DFT results

According to PBE, InGa2BN4 in #156 has a unit cell volume of 90.65 Å³ and a number of atoms in the cell of 8.
According to r2SCAN+rVV10, Ta2WSe6 in C2/m has a unit cell volume of 396.0 Å³ and a number of atoms in the cell of 18.
According to PBEsol, La2Mn3ZnSn4 in #115 (remark: not the ground state) has a unit cell volume of 223.3 Å³, a number of atoms in the cell of 10 and a volume per atom of 22.33 Å³.
According to PBE, Ba2ZrSnO6 in #123 has a unit cell volume of 149.2 Å³ and a number of formula units Z of 1.
At the PBE level, HgZnS2 in #156 shows a unit cell volume of 281.5 Å³, a number of atoms in the cell of 12 and a volume per atom of 23.46 Å³.
At the r2SCAN level, Ir2PdGa3 in #123 shows a unit cell volume of 84.72 Å³ and a number of formula units Z of 1.
According to HSE06, LaBO3 in Pnma has a unit cell volume (20 atoms) of 247.4 Å³.
According to LDA, Pb2ZrSnO6 in #123 has a unit cell volume of 135.7 Å³, a number of atoms in the cell of 10 and a volume per atom of 13.57 Å³.